Na$_{2}$WO$_{4}$ (Cmcm) was studied in DFT-r2SCAN, where its volume of the conventional unit cell (Z = 4) equals 419.4 Å³.

Within DFT-r2SCAN, Fe$_{3}$Se$_{4}$ (Fd-3m) (remark: not the ground state) is found to have a volume of the conventional unit cell of 1134 Å³ and a number of atoms in the cell of 56.

K$_{2}$(ClO$_{2}$)(ClO$_{4}$) (P2$_{1}$/m) was studied in DFT-r2SCAN, where its volume of the conventional unit cell equals 340.4 Å³ and its number of formula units Z equals 2.

cubic ScH$_{3}$ was studied in DFT-r2SCAN, where its volume of the conventional unit cell equals 107.0 Å³ and its number of atoms in the cell equals 16.

cubic KNbO$_{3}$ was studied in PW91, where its volume of the conventional unit cell (5 atoms) equals 64.66 Å³ and its volume per atom equals 12.93 Å³.

Co$_{4}$HfZrSi$_{4}$ (Cmmm) was studied in MACE-MPA-0 (machine-learned potential), where its volume of the conventional unit cell equals 270.6 Å³ and its number of formula units Z equals 2.

Within DFT-PBE, TlVCSn (P3m1) is found to have a volume of the conventional unit cell of 83.17 Å³, a number of atoms in the cell of 4 and a volume per atom of 20.79 Å³.

Within SCAN+rVV10, MgCdSn$_{2}$Sb$_{4}$ (I-4) is found to have a volume of the conventional unit cell of 546.9 Å³ and a number of formula units Z of 2.

Within DFT-r2SCAN, Li$_{3}$CmS$_{3}$ (R-3) is found to have a volume of the conventional unit cell (hexagonal axes, 42 atoms) of 841.7 Å³.

CuTeSe (P2$_{1}$3) was studied in DFT-r2SCAN, where its volume of the conventional unit cell (12 atoms) equals 261.7 Å³.

AuSn$_{3}$ (Pm-3m) was studied in DFT-PBEsol, where its volume of the conventional unit cell equals 95.96 Å³ and its number of atoms in the cell equals 4.

Within DFT-r2SCAN, CaRhO6I (P312) is found to have a volume of the conventional unit cell (Z = 1) of 116.2 Å³ and a volume per atom of 12.91 Å³.

Within DFT (LDA), wurtzite AlAs is found to have a volume of the conventional unit cell of 89.49 Å³ and a number of formula units Z of 2.

Within HISS, TiTa$_{5}$Ge$_{3}$ (R3) is found to have a volume of the conventional unit cell (hexagonal axes, Z = 3) of 479.1 Å³.

CN$_{2}$OS$_{2}$ (P2$_{1}$2$_{1}$2$_{1}$) was studied in rev-vdW-DF2, where its volume of the conventional unit cell equals 413.5 Å³, its number of atoms in the cell equals 24 and its volume per atom equals 17.23 Å³.

K$_{2}$InPuO$_{6}$ (Fm-3m) was studied in DFT-r2SCAN, where its volume of the conventional unit cell equals 575.2 Å³ and its number of atoms in the cell equals 40.

Within MACE-MPA-0 (machine-learned potential), Co$_{2}$CuAl$_{4}$ (R-3m) is found to have a volume of the conventional unit cell (hexagonal axes, Z = 3) of 275.1 Å³.

Y$_{2}$Zn$_{2}$Ga$_{3}$ (Cmcm) was studied in DFT-r2SCAN, where its volume of the conventional unit cell (Z = 4) equals 541.8 Å³ and its volume per atom equals 19.35 Å³.

Within SevenNet-l3i5 (machine-learned potential), Ba$_{8}$SbAs$_{3}$ (Amm2) is found to have a volume of the conventional unit cell of 976.4 Å³, a number of formula units Z of 2 and a volume per atom of 40.69 Å³.

La3Sn (Pm-3m) was studied in DFT-PBEsol, where its volume of the conventional unit cell (4 atoms) equals 120.9 Å³ and its volume per atom equals 30.23 Å³.

Mo$_{2}$Si (P-3m1) was studied in vdW-DF2, where its volume of the conventional unit cell equals 47.41 Å³ and its number of atoms in the cell equals 3.

Within DFT-HSE06, K2La4Al3Ta2WO18 (P-3) is found to have a volume of the conventional unit cell (30 atoms) of 357.0 Å³ and a volume per atom of 11.90 Å³.

RuCo$_{3}$Ag (R3m) was studied in DFT-PBEsol, where its volume of the conventional unit cell (hexagonal axes, 15 atoms) equals 185.7 Å³.

Within EAM (force field), ZrTaCu$_{2}$ (P-6m2) (remark: doubtful: it relaxed to a cell whose proportions differ from the given one's by over 8%) is found to have a volume of the conventional unit cell (4 atoms) of 62.47 Å³ and a volume per atom of 15.62 Å³.

Within DFT-r2SCAN, Y$_{8}$C$_{5}$ (C2/m) is found to have a volume of the conventional unit cell (Z = 2) of 543.7 Å³.

Zr$_{2}$BC (Cmcm) was studied in DFT-PBEsol, where its volume of the conventional unit cell equals 210.8 Å³ and its number of formula units Z equals 4.

Within DFT-r2SCAN, Ti$_{5}$WCo$_{4}$ (P4/mmm) is found to have a volume of the conventional unit cell (10 atoms) of 135.1 Å³.

ordered CuIn$_{0.5}$Al$_{0.5}$S$_{2}$ (I-42m) was studied in r2SCAN+D3(BJ)-ATM, where its volume of the conventional unit cell (16 atoms) equals 311.4 Å³ and its volume per atom equals 19.46 Å³.

cubic SrMn$_{7}$O$_{12}$ was studied in PBE+U, where its volume of the conventional unit cell equals 427.6 Å³ and its number of atoms in the cell equals 40.

Within DFT-PBEsol, Ag2HgGeS4 (I-42m) is found to have a volume of the conventional unit cell (Z = 2) of 358.8 Å³.

BaIrO3 (P63/mmc) was studied in LDA+SOC, where its volume of the conventional unit cell (Z = 2) equals 138.7 Å³.

Ca$_{2}$MnSnO$_{6}$ (P2$_{1}$/c) was studied in r2SCAN+U, where its volume of the conventional unit cell equals 227.0 Å³ and its number of formula units Z equals 2.